Computed values

Crystal, Symmetry, Method, Result
MnCu5Ga2, P4/mmm, r2SCAN, nearest neighbours (Cu–Cu) 2.51 Å; nearest neighbours (Cu–Ga) 2.51 Å; nearest neighbours (Mn–Cu) 2.56 Å
Zr3S, Cmcm, r2SCAN, nearest neighbours (Zr–S) 2.67 Å
Hf2Ta2C3, C2/m, r2SCAN, nearest neighbours (Ta–C) 2.16 Å; nearest neighbours (Hf–C) 2.26 Å
SrIr4B4, P42/n, r2SCAN, nearest neighbours (B–B) 1.88 Å; nearest neighbours (Ir–B) 2.11 Å; nearest neighbours (Sr–B) 2.92 Å